Calculated properties

According to r2SCAN, Ca3Zn2Sn (space group No. 65) (remark: metallic, and in good metals electrons carry most of the heat) has a B/G of 1.98, a longitudinal wave velocity of 4.00 km s⁻¹, a transverse sound velocity of 2.20 km s⁻¹, an average speed of sound of 2.45 km s⁻¹, a Debye temperature TD of 247 K and a κ_min of 0.54 W m⁻¹ K⁻¹.
At the r2SCAN + spin-orbit coupling level, holes in Ba6Ge2NF (space group P21/c) (remark: The undoped crystal's own electrons and holes change the coefficient by 10 μV/K or more up to 10¹⁸ per cm³ at 600 K and up to 10¹⁹ at 900 K, and the second set's often at heavier doping and lower temperature too. Those values hang on the gap, and on giving electrons and holes the same relaxation time. r2SCAN usually makes a gap too narrow. HSE06 gives these bands a gap of 0.78 eV) shows a S (600 K, doping 1e+18 cm⁻³) of 545 μV/K, a S (600 K, doping 1e+19 cm⁻³) of 498 μV/K, a S (600 K, doping 1e+20 cm⁻³) of 305 μV/K and a S (600 K, doping 1e+21 cm⁻³) of 125 μV/K.
At the r2SCAN with HSE06 band edges level, F replacing O (F_O) in Ba3Al4O9 (space group No. 2) (site 2i at 0.04 0.79 0.37, in the growth that favours it most) (remark: further charges may be stable) shows a formation energy at the VBM for charge state +1 of -3.37 eV and a formation energy at the VBM for charge state -1 of 6.83 eV.
According to r2SCAN+rVV10, Pt2SeS3 (space group C2/m) has an average Bader volume of Pt of 16.2 Å^3, an average Bader volume of Se of 23.9 Å^3 and an average Bader volume of S of 22.6 Å^3.
At the r2SCAN level, Sc11TiCo7B16 (space group No. 191) shows an atomic volume of 11.4 A^3/atom.
At the LDA level, molybdenum diselenide (space group No. 12) (at 0.5 GPa) shows an atomic volume of 19.5 A^3/atom.
At the r2SCAN+rVV10 level, RbYCu2Sb2 (space group No. 164) shows an ε′(633 nm) of 9.6 and an imaginary part of the dielectric constant at a wavelength of 633 nm of 15.
At the r2SCAN level, Y3InO6 (space group No. 36) (at 300 K) shows a frequency ω at which the normalized cumulative κL of 100 nm grains reaches 50% of 81 cm⁻¹ and a frequency ω at which the normalized cumulative κL of 100 nm grains reaches 90% of 251 cm⁻¹.
At the HSE06 level, KAgScCl6 (space group No. 5) shows a theoretical smallest direct gap of 1.69 eV.
At the r2SCAN+rVV10 level, a film of Ni(100) [Fm-3m] on Ca2Si(001) [Pnma] shows a d_min (film–substrate) of 2.30 angstrom and an interface dipole of 2.46 eV.
According to r2SCAN, ScNiCu2 (space group No. 139) has a C_abs/V of a small sphere in water (400–700 nm) of 11 μm²/μm³ and a C_abs/V of a small sphere in water (700–1350 nm) of 4.9 μm²/μm³.
At the r2SCAN level, Cu2Au8In (space group No. 12) shows a principal EFG component Vzz at the Cu site of 0.32 ×10²¹ V/m², a ηQ(Cu) of 0.73, a magnitude of the Cu quadrupole coupling constant of 1.70 MHz, a highest ν_NQR(Cu) of 0.922 MHz, a principal EFG component Vzz at the In site of -5.72 ×10²¹ V/m² and a ηQ(In) of 0.46.
According to r2SCAN+rVV10 shifted to the HSE06 gap, RbSb3Se5 (space group Pnma) has a long-wavelength refractive index of 3.61, an electronic dielectric constant of 13.0, an optical constant n at 589 nm of 4.71, a birefringence Δn at long wavelengths of 0.272, an optical birefringence at 589 nm of 1.042 and a photon energy at which the direct absorption coefficient reaches 1 μm⁻¹ of 1.22 eV.
At the r2SCAN+rVV10 level, glassy SiO2–La2O3 (90.7 mol% SiO2, 9.3 mol% La2O3) (remark: a learned potential made the glass; this method failed its lab check; its conductivities tend to be low) shows an Allen-Feldman thermal conductivity at room temperature of 0.759 W m⁻¹ K⁻¹ and an α(300 K) of 0.430 mm²/s.
At the PET-OMAD-S (machine-learned potential) level, Na2CaPbBr6 (space group No. 146) shows a C44 of 9.15 GPa, a VRH Poisson's ratio of 0.344, a polycrystalline longitudinal sound velocity of 2.735 km s⁻¹, a speed of sound (shear waves, polycrystal) of 1.332 km s⁻¹ and a θD from the mean sound velocity of 140.8 K.
At the rev-vdW-DF2 level, sulfur dioxide (space group No. 41) (at 2 GPa) shows a harmonic average of the effective mass of holes over crystal directions of 1.654 mₑ.
At the r2SCAN level, Y replacing Hf neighboring Y replacing Hf (Y_Hf–Y_Hf) in o-hafnium oxide (space group No. 29) shows a (2−/0) charge transition level above the VBM of 0.09 eV.
According to r2SCAN, zavaritskite (bismuth oxyfluoride) (remark: has imaginary modes; without LO-TO splitting) has a highest Γ-point phonon frequency of 536 cm⁻¹.
According to r2SCAN, NbBO4 (space group I41/amd) (at 600 K) has a phonon thermal conductivity along the a axis of 15 W m⁻¹ K⁻¹, a κL,b of 15 W m⁻¹ K⁻¹ and a c-axis lattice thermal conductivity of 19 W m⁻¹ K⁻¹.
According to r2SCAN with HSE06's shift, a-Hf0.59Al0.18Zr0.18Ti0.05O1.91 (remark: a learned potential made the glass) has a theoretical E_Tauc of 4.61 eV and an index of refraction (n) for 633 nm light of 2.072.
At the r2SCAN level, Pt6InSn (space group P4/mmm) shows a free-carrier plasma energy without interband screening of 2.95 eV, a lowest plasmon energy of 19.99 eV, a solar absorptance at zero transmittance of 39 %, a daylight transmittance of a 10 nm film of 10 %, a width of the hyperbolic region of 0.00 eV and a mean interband ε″ (800–2500 nm) of 30.
According to HSE06, Mn2(PO4)3 (space group No. 148) has a theoretical smallest direct gap of 0.28 eV.
According to r2SCAN+U, Na2Mn(SO4)2 (space group C2/c) has a principal EFG component Vzz at the Na site of 0.96 ×10²¹ V/m², a ηQ(Na) of 0.90, a magnitude of the Na quadrupole coupling constant of 2.42 MHz, a highest ν_NQR(Na) of 1.36 MHz, a principal EFG component Vzz at the Mn site of 3.96 ×10²¹ V/m² and a ηQ(Mn) of 0.01.
At the r2SCAN level, La2Zn (space group No. 139) shows a shear modulus of 23.5 GPa, an elastic modulus (E) of 57.9 GPa, a ν of 0.23, a theoretical density of 6.26 g/cc, a bulk modulus under hydrostatic loading of 35.9 GPa and a universal anisotropy index A^U of 0.43.